Computed values

AsAu₇Ba₂ [P4̄m2]; DFT-HSE06; computed band gap 0.00 eV
AlLi₃Sb₂ [Ibam]; DFT-r2SCAN; electron effective mass 0.37 m0